First-principles data

r2SCAN+rVV10 gives K3NaIn2Br6 (C2/m) an E_above_hull of 42 meV atom⁻¹, a cohesive energy of the solid of 3.00 eV atom⁻¹ and a mass per unit volume of 3.49 g/cm³. DFT (r2SCAN) predicts that BeGeAsP (Cc, No. 9) (300 K) has a cutoff frequency for 50% of the phonon heat transport of 66 1/cm and a cutoff frequency for 90% of the phonon heat transport of 128 1/cm. r2SCAN+SOC gives W₂FeIr₉ (P4/mmm, No. 123) a magnetic anisotropy constant K of 1.63 MJ/m³ and an anisotropy energy E_ani of 1.7 meV per magnetic atom. DFT (r2SCAN) gives α-Gd₂NCl₃ (300 K) a median MFP of heat-carrying phonons of 6.6 nm, a thermal-conductivity-weighted median phonon group velocity of 2.3 km s⁻¹ and a κ-weighted median phonon relaxation time of 3.5 ps. DFT (r2SCAN) predicts that Sc₃MoC₃ (Cmcm, No. 63) has a formation energy per atom of -0.53 eV atom⁻¹. r2SCAN+U predicts that Ni₂Si(P₂O₇)₂ (C2/c, No. 15) has an electron occupation of the 3d subshell per nickel atom of 8.2, an occupied Ni 3d band centre relative to the VBM of -2.08 eV, an electron occupation of the 3p subshell per silicon atom of 0.9, an occupied Si 3p band centre relative to the VBM of -6.99 eV, an electron occupation of the 3p subshell per phosphorus atom of 1.1 and an occupied P 3p band centre relative to the VBM of -6.05 eV. DFT (r2SCAN) gives Ga₂Sn (P6₃/mmc, No. 194) a formation energy per atom of 0.21 eV atom⁻¹. DFT-PBEsol gives Sc₂Cu₃Zn (P3̄m1, No. 164) (cell parameters taken from Sc₂Ir₃Zn) a ρλ along the c-axis of 9.153 10⁻¹⁶ Ω m². PBE0 gives the aluminum-vacancy pair (Al_Ga–V_Ga) in beta-Ga₂O₃ (remark: Al_Ga–v_Ga(+1) can rearrange into a lower defect; Al_Ga–v_Ga can rearrange into a lower defect) a charge-state transition level (+1/0) referenced to the VBM of 1.28 eV. hybrid DFT (HSE06) predicts that MnPd₂Pt (P4/mmm, No. 123) has a C13 of 146.3 GPa, a C33 of 227.6 GPa, a C44 of 98.18 GPa, a max. atomic spin moment ms of 4.418 Bohr magnetons, a Poisson's ratio from the Hill-averaged bulk and shear moduli of 0.325 and a polycrystalline P-wave velocity of 4.501 km s⁻¹. r2SCAN+rVV10 shifted to the HSE06 gap gives K2SrGeCl6 (R3) a RI (long-wavelength limit) of 1.76, an ε∞ of 3.09, an index of refraction at 589 nm of 1.80, an optical birefringence (λ → ∞) of 0.016, an optical anisotropy Δn (589 nm) of 0.017 and an Abbe number of 25. r2SCAN+rVV10 with dielectric-dependent hybrid r2SCAN band edges gives tetragonal CuInSe₂(101) on top of tetragonal CdSnP₂(101), lattice match 2 (remark: this method missed its lab check) a hole barrier from the film into the substrate of -0.25 eV and an electron barrier from the substrate into the film of -0.77 eV.